DFT results

At the r²SCAN level, Sr<sub>2</sub>Pd<sub>4</sub>CuGe<sub>3</sub> (strontium palladium copper germanide) (#115) shows an energy above hull (E<sub>hull</sub>) of 18 meV/atom, a cohesion energy of 4.19 eV atom⁻¹, a DOS at the Fermi level of 0.47 per eV per atom, an unrenormalized Sommerfeld coefficient γ<sub>0</sub> of 11.1 mJ/(mol K²) and a crystallographic density D<sub>x</sub> of 7.54 g/cm³.
At the r²SCAN level, YCuW2O8 (P2/c) shows a C<sub>v</sub>(50 K) of 48 J/(mol K), a C<sub>v</sub>(100 K) of 106 J/(mol K), a C<sub>v</sub>(200 K) of 184 J/(mol K), a C<sub>v</sub>(298 K) of 227 J/(mol K), a C<sub>v</sub>(600 K) of 275 J/(mol K) and a C<sub>v</sub>(1000 K) of 290 J/(mol K).
According to PBEsol+DMFT, NiAgAs (nickel silver arsenide) (#216) has a Sommerfeld coefficient γ of 5.523 mJ/(mol K²).
At the r²SCAN level, YCoGe (yttrium cobalt germanide) (#62) shows a volume V at T = 300 K of 18.07 Å^3/atom, a ρ(300 K) of 6.75 g/cm³, a B<sub>static</sub> of 92 GPa, a modulus of hydrostatic compression at a temperature of 0 K of 90 GPa, a modulus of hydrostatic compression at a temperature of 300 K of 87 GPa and a constant-pressure heat capacity at 300 K of 73.2 J/(mol K).
At the PBEsol, quasi-harmonic to first order, at constant pressure, with the electrons' part, if any level, ScAuGe (scandium gold germanide) (#186) shows a heat capacity at constant pressure at 300 K by PBEsol of 73.2 J/(mol K).
According to r²SCAN, TiNbRu2 (Fm-3m) has an energy above hull (E<sub>hull</sub>) of 43 meV/atom, a cohesion energy of 6.46 eV atom⁻¹, a DOS at the Fermi level of 0.84 per eV per atom, an unrenormalized Sommerfeld coefficient γ<sub>0</sub> of 7.88 mJ/(mol K²) and a crystallographic density D<sub>x</sub> of 9.42 g/cm³.
According to PBEsol+DMFT, Re<sub>3</sub>S<sub>4</sub>Te<sub>4</sub>V (#160) (using the Re<sub>3</sub>SnS<sub>4</sub>Te<sub>4</sub> cell parameters) has a Sommerfeld coefficient γ of 11.20 mJ/(mol K²).
According to r²SCAN, Y2Ni3CuAl4 (P-4m2) has an energy above hull (E<sub>hull</sub>) of 68 meV/atom, a cohesion energy of 4.59 eV atom⁻¹, a DOS at the Fermi level of 0.69 per eV per atom, an unrenormalized Sommerfeld coefficient γ<sub>0</sub> of 16.3 mJ/(mol K²) and a crystallographic density D<sub>x</sub> of 5.30 g/cm³.
At the r²SCAN level, Zn5Ga6Al (C2/m) shows an energy above hull (E<sub>hull</sub>) of 86 meV/atom, a cohesion energy of 2.25 eV atom⁻¹, a DOS at the Fermi level of 0.27 per eV per atom, an unrenormalized Sommerfeld coefficient γ<sub>0</sub> of 7.6 mJ/(mol K²) and a crystallographic density D<sub>x</sub> of 6.53 g/cm³.
At the r²SCAN level, the W-Fe compound WFe<sub>3</sub> (#71) shows an energy above hull (E<sub>hull</sub>) of 126 meV/atom, a cohesion energy of 5.36 eV atom⁻¹, a DOS at the Fermi level of 0.49 per eV per atom, an unrenormalized Sommerfeld coefficient γ<sub>0</sub> of 4.64 mJ/(mol K²), a crystallographic density D<sub>x</sub> of 11.65 g/cm³ and a heat of formation with spin-orbit effects included of 0.131 eV atom⁻¹.
According to r²SCAN, Ho2Pd2In (P4/mbm) has an energy above hull (E<sub>hull</sub>) of 0.0 meV/atom, a DOS at the Fermi level of 0.49 per eV per atom, an unrenormalized Sommerfeld coefficient γ<sub>0</sub> of 5.75 mJ/(mol K²) and a crystallographic density D<sub>x</sub> of 10.18 g/cm³.
According to r²SCAN, the Sc-Mg-Pt compound Sc<sub>4</sub>MgPt<sub>5</sub> (#123) has an energy above hull (E<sub>hull</sub>) of 10 meV/atom, a cohesion energy of 5.86 eV atom⁻¹, a DOS at the Fermi level of 0.46 per eV per atom, an unrenormalized Sommerfeld coefficient γ<sub>0</sub> of 10.8 mJ/(mol K²), a crystallographic density D<sub>x</sub> of 11.32 g/cm³ and a heat of formation with spin-orbit effects included of -1.206 eV atom⁻¹.
According to r²SCAN+U+rVV10, Cs5V2Cl12 (P-1) has an energy above hull (E<sub>hull</sub>) of 108 meV/atom, a DOS at the Fermi level of 0.33 per eV per atom, an unrenormalized Sommerfeld coefficient γ<sub>0</sub> of 14.8 mJ/(mol K²) and a crystallographic density D<sub>x</sub> of 2.83 g/cm³.
At the r²SCAN level, the Ca-Ir-Zn compound Ca<sub>2</sub>IrZn<sub>3</sub> (#194) shows an energy above hull (E<sub>hull</sub>) of 0.0 meV/atom, a cohesion energy of 3.05 eV atom⁻¹, a DOS at the Fermi level of 0.58 per eV per atom, an unrenormalized Sommerfeld coefficient γ<sub>0</sub> of 8.16 mJ/(mol K²), a crystallographic density D<sub>x</sub> of 7.00 g/cm³ and a heat of formation with spin-orbit effects included of -0.430 eV atom⁻¹.
At the r²SCAN level, Li<sub>5</sub>Pd<sub>6</sub>Ge (lithium palladium germanide) (#65) shows an energy above hull (E<sub>hull</sub>) of 0.0 meV/atom, a cohesion energy of 3.54 eV atom⁻¹, a DOS at the Fermi level of 0.21 per eV per atom, an unrenormalized Sommerfeld coefficient γ<sub>0</sub> of 5.9 mJ/(mol K²) and a crystallographic density D<sub>x</sub> of 7.88 g/cm³.
At the r²SCAN level, Sm<sub>2</sub>SnS<sub>5</sub> (samarium tin sulfide) (#55) shows a vibrational entropy S<sub>vib</sub> at T = 50 K of 24.0 J/(mol K), a vibrational entropy S<sub>vib</sub> at T = 100 K of 78.4 J/(mol K), a vibrational entropy S<sub>vib</sub> at T = 200 K of 177.6 J/(mol K), a vibrational entropy S<sub>vib</sub> at T = 298 K of 248.0 J/(mol K), a vibrational entropy S<sub>vib</sub> at T = 600 K of 381.6 J/(mol K) and a vibrational entropy S<sub>vib</sub> at T = 1000 K of 481.6 J/(mol K).